First-principles data

| Compound | Symmetry | Method | Heat capacity at constant pressure at 300 K by PBEsol [J/(mol K)] |
|---|---|---|---|
| Mg2Ir5BeB2 | P4/mbm | PBEsol, quasi-harmonic to first order, at constant pressure, with the electrons' part, if any | 218 |